First-principles data

r2SCAN with spin–orbit coupling run on protoenstatite (MgSiO3) finished: VB spin splitting = 0.00 meV, valence-band linear Rashba/Dresselhaus spin-splitting coefficient = 0.00 eV Å, energy separation of the spin-split conduction bands = 0.00 meV, conduction-band spin-splitting constant α = 0.00 eV Å
r2SCAN+rVV10 run on NH4TlCl4 (space group I41/a) finished: calculated band gap Eg = 2.8 eV